Computed values

HSE06 hybrid DFT predicts that Mn2FeSi (F-43m, no. 216) (lattice fixed to that of Mn2FeGe) (remark: doubtful) has a minimum optical phonon frequency ω_min at the Γ point (imaginary modes negative) of 135.1 1/cm.